First-principles data

Compound & Space group & Functional & Calculated bandgap energy [eV] \\
\hline
Cs2IrTlH6 & Fm-3m & HSE & 2.91 \\
AuGaCl4 & C2/m & HSE & 4.11 \\